Computed values

compound, space group, case, theory, remark, result
La2RhTe, R-3m, -, r²SCAN+rVV10, -, bulk elastic modulus 66 GPa
YCuIn5, P4/mmm, -, HSE06, without LO-TO splitting, ω_max(Γ) 169 cm⁻¹
MnPO4·H2O, C2/c, at a temperature of 300 K, r²SCAN+U, -, 50% quantile of the κL-weighted phonon frequency distribution for a 100 nm grain size 101 cm⁻¹; 90% quantile of the κL-weighted phonon frequency distribution for a 100 nm grain size 243 cm⁻¹
La2AgAl7, P-4m2, -, HSE06, -, mean density of states in a window of roughly ±0.2 eV centred on EF 0.225 states/eV per atom
CeRh2B2C, I4/mmm, -, r2SCAN, -, L* (CIELAB colour) 79; redness (a*) 0.00; b* coordinate in CIELAB colour space 6; C* 6
copper indium diselenide (CuInSe2), P3m1, -, r²SCAN+rVV10, -, imaginary part of the interband dielectric function at 0.5 eV 4.5; imaginary part of the interband dielectric function at 0.75 eV 3.0; imaginary part of the interband dielectric function at 1 eV 1.9; imaginary part of the interband dielectric function at 1.25 eV 2.5; imaginary part of the interband dielectric function at 1.5 eV 2.6; imaginary part of the interband dielectric function at 2 eV 4.6
V2AlN, P63/mmc, -, PBEsol, -, mass per unit volume 5.20 g/cm^3; decomposition energy (negative if stable) 2 meV atom⁻¹; DOS at EF 0.61 per eV per atom
C4H9CaCl2N3O11, P-1, -, r²SCAN+rVV10, -, formation energy from the elements -0.64 eV per atom